Computed values

| Formula | Symmetry | Functional | Cell volume V [Å³] | Number of atoms in the cell |
|---|---|---|---|---|
| matlockite-type BaFI | P4/nmm | DFT (PBE) | 182.2 | 6 |